Calculated properties

With r2SCAN with HSE06 band edges, we obtain for Li on Sr's site in α-Sr3(PO4)2 in R-3m (site 6c at 0 0 0.21, in the growth that favours it most) (remark: further charges may be stable) a formation energy at the VBM for charge state 0 of 1.54 eV and a formation energy at the VBM for charge state -1 of 2.92 eV.